Computed values

We ran r²SCAN on the neutral Mg vacancy (V_{Mg}) in Ni3Mg2B [R-3m, no. 166] (24-atom cell, from the pure elements) and found that its formation enthalpy is 1.6 eV.

When the neutral Ca vacancy (V_{Ca}) (next to 2 Ca and 6 Mg) in Mg3Ca4 [R-3, no. 148] (28-atom cell, Ca-rich) is calculated with GGA-PBEsol, the formation enthalpy is 0.8 eV.

When neutral C at an interstitial site (C_{i}) in Mo7W5 [P2/m, no. 10] (24-atom cell, W-rich) is calculated with HSE (remark: doubtful: it includes the strain energy of another functional's geometry), the formation enthalpy is 1.6 eV.

We ran HSE on the neutral Sb vacancy (V_{Sb}) (site 1 of 4) in AlInAsSb [Cm, no. 8] (32-atom cell, from the pure elements) (remark: doubtful: it includes the strain energy of another functional's geometry) and found that its formation enthalpy is 3.2 eV.

When a neutral N interstitial in ZrNb2MoN4 [P3m1] (32-atom cell, from the pure elements) is calculated with HSE (remark: doubtful: it includes the strain energy of another functional's geometry), the formation enthalpy is 3.2 eV.

We ran GGA-PBEsol on the neutral Se vacancy (V_{Se}) (site 2 of 3) in Sc5TeSe5 [P-1, no. 2] (33-atom cell, from the pure elements) and found that its formation enthalpy is 3.9 eV.

When the neutral Ge vacancy (V_{Ge}) in Fe6ZrGe4 [R-3m, no. 166] (site 6c at 0 0 0.13, Ge-rich) is calculated with r²SCAN, the formation enthalpy is 1.7 eV.